Calculated properties

Task: estimate the r2SCAN+D3(BJ) result for a nanosheet of TeAsI in P2_1/m (1-layer-thick film).
Answer: energy of cleavage 0.26 J m-2

Q: What does rVV10 give for a nanosheet of YBr3 in R-3 (4-layer stack)?
A: The energy of cleavage is 0.23 J m-2.

Task: estimate the r2SCAN+D3(BJ) result for a sheet of LiH2N in C2/c (3 layers).
Answer: energy of cleavage 0.32 J m-2

Q: What does r2SCAN+rVV10 give for a nanosheet of WSnS4 in Cm (4-layer stack)?
A: The energy of cleavage is 0.33 J m-2.

Task: estimate the rev-vdW-DF2 result for a nanosheet of PbZnSe2 in P6_3mc (3-layer stack).
Answer: energy of cleavage 1.23 J m-2

Q: What does rVV10 give for a nanosheet of 4H-AgI (2-layer stack)?
A: The energy of cleavage is 0.31 J m-2.

Q: What does rVV10 give for a nanosheet of HfSn2PtSe8 in Cm (1-layer-thick film)?
A: The energy of cleavage is 0.38 J m-2.

Task: estimate the optB88-vdW result for a nanosheet of Sb2Te3 in P-3m1 (3-layer stack).
Answer: energy of cleavage 0.33 J m-2